Crystal  Space group  Functional  Result
N3 O10 Rb1 Ti1  #4  r2SCAN+rVV10  cell volume V (Z = 2) 410.7 Å³; volume per atom 13.69 Å³
tetragonal KSbF6  #132  LDA  cell volume V (Z = 2) 243.4 Å³
Ta1 Ti1 W2  #47  EAM (force field)  cell volume V (4 atoms) 66.90 Å³; volume per atom 16.73 Å³
Hg2SSe  R-3m  PBEsol  cell volume V (hexagonal axes) 260.3 Å³; number of formula units Z 3
zincblende GaSb  #216  PBE  cell volume V (8 atoms) 239.9 Å³; volume per atom 29.98 Å³
Ge4 La2 Pd1 Pt3  #115  r2SCAN  cell volume V 194.5 Å³; number of atoms in the cell 10; volume per atom 19.45 Å³
Co1 Fe5 Hf6  #71  r2SCAN  cell volume V (24 atoms) 369.7 Å³
As1 In4 P1 Sb2  #25  HSE06  cell volume V 247.0 Å³; number of formula units Z 1
Li5 Ni13 O18  #12  r2SCAN+U  cell volume V 632.9 Å³; number of atoms in the cell 72; volume per atom 8.790 Å³
CrMoO6  P4mm  PBEsol  cell volume V (8 atoms) 107.5 Å³; volume per atom 13.43 Å³
As1 Ga1 Sn2  #122  BEEF-vdW  cell volume V (Z = 4) 499.4 Å³
NaAsSe2  R-3m  PET-OMat-S (machine-learned potential)  cell volume V (hexagonal axes) 284.4 Å³; number of atoms in the cell 12